At the PBEsol level, Ni2Be2Si [P3m1] shows a density of 5.20 g/cm³ and a states at Fermi level of 0.33 per eV per atom.
According to PBE, CeIr3 [R-3m, No. 166] has a shear modulus of 46.8 GPa and a Young's modulus of 131 GPa.
According to r²SCAN+rVV10, the (110) face of chalcopyrite CuBSe2 has a surface semilocal ionisation energy of 4.90 eV and a surface semilocal electron affinity of 3.25 eV.
According to HSE06, LiHgB3O6 [P21/c, No. 14] has a volume of 12 Å³ per atom.
At the PBEsol, for the best-conducting or the mean polarisation level, HfTaB4 [Immm, No. 71] (wavelength: 633, thickness: 10) (remark: above a zero of ε1 at 2.69 eV that is too damped to count) shows an energy of the lowest plasmon for the best-conducting or the mean polarisation of 22.76 eV.
According to r²SCAN, Ta2V2CrOs3 [Pm, No. 6] has a formation energy of -0.2 eV per atom.
At the r²SCAN+U level, Sr3MnAsF5 [P4/nmm, No. 129] shows a density of 4.58 g/cm³.
At the HSE06 level, Zn2NI [Pnma, No. 62] shows a volume of 20 Å³ per atom.